DFT results

We ran r2SCAN meta-GGA on GaHo3S6 [#36] (remark: 4f levels left out) and found that its upper bound on the polarization switching barrier is 282 meV atom⁻¹, its potential-well depth of the polar phase (upper limit) is 282 meV atom⁻¹, its upper limit on the intrinsic ferroelectric switching field E_sw is 151 MV/cm and its excess energy of the non-polar reference phase over the polar crystal is 282 meV atom⁻¹. When O4PbZr [#109] is calculated with r2SCAN meta-GGA, the upper bound on the polarization switching barrier is 333 meV atom⁻¹, the potential-well depth of the polar phase (upper limit) is 292 meV atom⁻¹, the upper limit on the intrinsic ferroelectric switching field E_sw is 88.7 MV/cm and the excess energy of the non-polar reference phase over the polar crystal is 292 meV atom⁻¹.